Task: estimate the r2SCAN+U result for K<sub>2</sub>PuI<sub>4</sub>Br<sub>2</sub> in C2/m, monoclinic.
Answer: net magnetic moment 0.00 μB/formula unit

Q: What does r2SCAN meta-GGA give for Sc<sub>5</sub>HfTi<sub>2</sub>N<sub>8</sub> in P2/m, monoclinic?
A: The net magnetic moment is 0.00 μB/formula unit.

Q: What does r2SCAN meta-GGA give for TiAl4C4 in I4/m?
A: The net magnetic moment is 0.00 μB/formula unit.

Task: estimate the r2SCAN+rVV10 result for RbY<sub>2</sub>AgS<sub>4</sub> in Cmcm, orthorhombic.
Answer: net magnetic moment 0.00 μB/formula unit

Task: estimate the r2SCAN meta-GGA result for Ti7V2Sn2C8 in R-3m (remark: the magnetic order is undecided).
Answer: net magnetic moment 1.07 μB/formula unit

Q: What does r2SCAN meta-GGA give for CrV3C2N2 in P-6m2 (remark: another spin order may be lower)?
A: The net magnetic moment is 2.90 μB/formula unit.

Q: What does DFT (PBE) give for TmPt<sub>2</sub>B in P6<sub>2</sub>22, hexagonal (remark: 4f moments left out)?
A: The net magnetic moment is 0.00 μB/formula unit.

Q: What does DFT (PBE) give for LiPd<sub>7</sub> in Fm-3m, cubic?
A: The net magnetic moment is 0.00 μB/formula unit.